Q: What does r²SCAN give for tetragonal Ce2Rh2Tl (space group P4/mbm)?
A: The ΔE_hull is 0.0 meV/atom, the cohesive energy (E_coh) is 4.91 eV per atom, the N(EF) is 1.24 per eV per atom, the bare Sommerfeld coefficient is 14.65 mJ/(mol K²), the ρ_calc is 10.54 g cm⁻³ and the formation enthalpy with spin-orbit coupling is -0.751 eV per atom.

Task: estimate the r²SCAN result for Ni7AlAs2 (space group I4/mmm).
Answer: ΔE_hull 24 meV/atom, cohesive energy (E_coh) 4.50 eV per atom, N(EF) 0.34 per eV per atom, bare Sommerfeld coefficient 8.0 mJ/(mol K²) and ρ_calc 7.95 g cm⁻³

Q: What does r2SCAN, harmonic give for cubic PaTiTc2 (space group Fm-3m)?
A: The ω_upper/ω_lower of the lowest phonon gap (r2SCAN, 1 if none) is 1.26, the phonon zero-point energy computed with the r2SCAN functional is 25.3 meV/atom and the harmonic vibrational entropy at 298 K from r2SCAN is 153.2 J/(mol K).

Q: What does PBEsol+DMFT give for monoclinic Co3NiSe4S4 (space group C2/m)?
A: The coefficient of the T-linear term in the electronic heat capacity is 18.28 mJ/(mol K²).

Task: estimate the r²SCAN result for trigonal Mn4Zn2CN (space group P-3m1).
Answer: ΔE_hull 44 meV/atom, cohesive energy (E_coh) 3.75 eV per atom, N(EF) 0.53 per eV per atom, bare Sommerfeld coefficient 10.00 mJ/(mol K²) and ρ_calc 6.75 g cm⁻³

Task: estimate the r²SCAN result for tetragonal VAu4 (space group I4/m).
Answer: Cv (T = 50 K) 63.5 J/(mol K), Cv (T = 100 K) 100.5 J/(mol K), Cv (T = 200 K) 117.5 J/(mol K), Cv (T = 298 K) 121.5 J/(mol K), Cv (T = 600 K) 124.0 J/(mol K) and Cv (T = 1000 K) 124.5 J/(mol K)

Task: estimate the r2SCAN+rVV10 result for TlSe-type thallium indium selenide (TlInSe2).
Answer: Cv (T = 50 K) 55.2 J/(mol K), Cv (T = 100 K) 80.0 J/(mol K), Cv (T = 200 K) 93.6 J/(mol K), Cv (T = 298 K) 96.8 J/(mol K), Cv (T = 600 K) 99.2 J/(mol K) and Cv (T = 1000 K) 99.6 J/(mol K)

Q: What does PBEsol+DMFT give for orthorhombic Ir2PtNi (space group Pmm2)?
A: The coefficient of the T-linear term in the electronic heat capacity is 12.288 mJ/(mol K²).

Task: estimate the r2SCAN+rVV10 result for rhombohedral BiInTe2 (space group R3m).
Answer: Cv (T = 50 K) 70.4 J/(mol K), Cv (T = 100 K) 90.8 J/(mol K), Cv (T = 200 K) 97.2 J/(mol K), Cv (T = 298 K) 98.8 J/(mol K), Cv (T = 600 K) 99.6 J/(mol K) and Cv (T = 1000 K) 99.6 J/(mol K)

Q: What does r²SCAN give for monoclinic La8IrCu2 (space group C2/m)?
A: The ΔE_hull is 41 meV/atom, the cohesive energy (E_coh) is 4.43 eV per atom, the N(EF) is 0.81 per eV per atom, the bare Sommerfeld coefficient is 20.9 mJ/(mol K²), the ρ_calc is 7.28 g cm⁻³ and the formation enthalpy with spin-orbit coupling is -0.212 eV per atom.

Q: What does r²SCAN give for rhombohedral Ba2Cu2RhO6 (space group R-3m)?
A: The ΔE_hull is 98 meV/atom, the cohesive energy (E_coh) is 4.70 eV per atom, the N(EF) is 0.40 per eV per atom, the bare Sommerfeld coefficient is 10.3 mJ/(mol K²) and the ρ_calc is 6.41 g cm⁻³.

Task: estimate the r2SCAN+U+rVV10 result for orthorhombic CoMnO4 (space group Pmc2_1).
Answer: phonon entropy at 50 K 3.6 J/(mol K), phonon entropy at 100 K 13.8 J/(mol K), phonon entropy at 200 K 45.0 J/(mol K), phonon entropy at 298 K 79.8 J/(mol K), phonon entropy at 600 K 163.8 J/(mol K) and phonon entropy at 1000 K 235.8 J/(mol K)

Q: What does r²SCAN give for ScTiFe4 (space group F-43m)?
A: The ΔE_hull is 0.0 meV/atom, the cohesive energy (E_coh) is 4.78 eV per atom, the N(EF) is 0.41 per eV per atom, the bare Sommerfeld coefficient is 5.76 mJ/(mol K²) and the ρ_calc is 6.27 g cm⁻³.

Task: estimate the r2SCAN+rVV10 result for AuF (space group Pnma).
Answer: ΔE_hull 36 meV/atom, cohesive energy (E_coh) 3.10 eV per atom, N(EF) 0.05 per eV per atom, bare Sommerfeld coefficient 0.26 mJ/(mol K²), ρ_calc 12.26 g cm⁻³ and formation enthalpy with spin-orbit coupling -0.748 eV per atom

Q: What does r²SCAN give for amorphous Co63Cr20Zr17 (remark: a learned potential made the glass)?
A: The vibrational entropy at 300 K is 3.82 k_B per atom and the ZPE is 33.3 meV/atom.

Q: What does r2SCAN+rVV10 give for melt-quenched amorphous Ti0.63Si0.24La0.13Ox (remark: a learned potential made the glass)?
A: The vibrational entropy at 300 K is 2.09 k_B per atom and the ZPE is 79.7 meV/atom.

Q: What does r²SCAN give for MgZr3N4 (space group I4/mmm)?
A: The phonon entropy at 50 K is 4.0 J/(mol K), the phonon entropy at 100 K is 24.0 J/(mol K), the phonon entropy at 200 K is 83.2 J/(mol K), the phonon entropy at 298 K is 137.6 J/(mol K), the phonon entropy at 600 K is 259.2 J/(mol K) and the phonon entropy at 1000 K is 356.8 J/(mol K).

Task: estimate the r²SCAN result for Mg2FeIrP2 (space group Ibam).
Answer: ΔE_hull 148 meV/atom, cohesive energy (E_coh) 4.17 eV per atom, N(EF) 0.35 per eV per atom, bare Sommerfeld coefficient 4.98 mJ/(mol K²), ρ_calc 6.63 g cm⁻³ and formation enthalpy with spin-orbit coupling -0.501 eV per atom

Task: estimate the r²SCAN result for tetragonal Lu2AsPO8 (space group I-4m2).
Answer: isotropically averaged linear thermal expansion coefficient (TEC) at 300 K 4.258 10⁻⁶/K, basal-plane linear expansion coefficient α⊥ at 300 K 3.769 10⁻⁶/K, αc at 300 K 5.236 10⁻⁶/K, average Grüneisen parameter at 300 K 0.820, constant-pressure heat capacity at 300 K 209.3 J/(mol K) and S_298.15 213.8 J/(mol K)

Task: estimate the r²SCAN result for Ti3PtC (space group R-3c).
Answer: ΔE_hull 0.0 meV/atom, cohesive energy (E_coh) 6.41 eV per atom, N(EF) 0.30 per eV per atom, bare Sommerfeld coefficient 3.55 mJ/(mol K²), ρ_calc 8.22 g cm⁻³ and formation enthalpy with spin-orbit coupling -0.939 eV per atom

Task: estimate the r²SCAN result for Rb2LiPO4 (space group Cmc21).
Answer: phonon entropy at 50 K 25.6 J/(mol K), phonon entropy at 100 K 70.4 J/(mol K), phonon entropy at 200 K 140.0 J/(mol K), phonon entropy at 298 K 192.8 J/(mol K), phonon entropy at 600 K 308.0 J/(mol K) and phonon entropy at 1000 K 402.4 J/(mol K)

Q: What does r²SCAN give for trigonal V5S6 (space group P-31c)?
A: The phonon entropy at 50 K is 11 J/(mol K), the phonon entropy at 100 K is 58 J/(mol K), the phonon entropy at 200 K is 173 J/(mol K), the phonon entropy at 298 K is 263 J/(mol K), the phonon entropy at 600 K is 442 J/(mol K) and the phonon entropy at 1000 K is 580 J/(mol K).

Q: What does GGA-PBEsol give for tetragonal barium diazenide (BaN2) (space group I4/mmm)?
A: The S_298.15 is 82.35 J/(mol K).

Task: estimate the r²SCAN result for triclinic Ag2PdRuF8 (space group P-1).
Answer: Cv (T = 50 K) 84 J/(mol K), Cv (T = 100 K) 152 J/(mol K), Cv (T = 200 K) 226 J/(mol K), Cv (T = 298 K) 258 J/(mol K), Cv (T = 600 K) 287 J/(mol K) and Cv (T = 1000 K) 295 J/(mol K)